First-principles data

Compound, Symmetry, Theory, Remark, Result
Sn2Ag3, #12, WC, -, D(E) averaged from about 0.2 eV below to about 0.2 eV above E_F 0.329 states/eV per atom
Na5Tb4Si4O16F, I-4, r2SCAN, -, 16 component of the elastic stiffness tensor in Voigt notation -5.9 GPa
ZnNiCoMn, #216, r2SCAN, -, imaginary part of the interband dielectric function at 0.5 eV 45; imaginary part of the interband dielectric function at 0.75 eV 22; imaginary part of the interband dielectric function at 1 eV 15; imaginary part of the interband dielectric function at 1.25 eV 17; imaginary part of the interband dielectric function at 1.5 eV 22; imaginary part of the interband dielectric function at 2 eV 25
BaSnP2O8, #147, r2SCAN, -, "n(P 3p) per atom summed over filled states 1.1; phosphorus 3p band centre (filled states only, valence band top at zero) -4.90 eV; n(O 2p) per atom summed over filled states 5.1; oxygen 2p band centre (filled states only, valence band top at zero) -2.62 eV"
YNa2SbSe4, #10, PBEsol, doubtful, conduction-band effective mass 0.22 m_e
AlSnF5, Immm, r2SCAN, -, E_hull 97 meV per atom; E_coh per atom 4.75 eV atom⁻¹; volumetric mass density 3.85 g/cm³; DFT+SOC formation energy -3.139 eV atom⁻¹
GaNa2KI4, #10, r2SCAN+rVV10, -, average partial charge on potassium by Bader partitioning 0.81 e; average partial charge on sodium by Bader partitioning 0.87 e; average partial charge on gallium by Bader partitioning 0.57 e; average partial charge on iodine by Bader partitioning -0.78 e
MgNiP, P-6m2, PBEsol, -, a 3.735 angstrom; unit-cell edge length c 3.614 angstrom; volumetric mass density 4.335 g/cm³; avg. NN distance r_NN 2.375 angstrom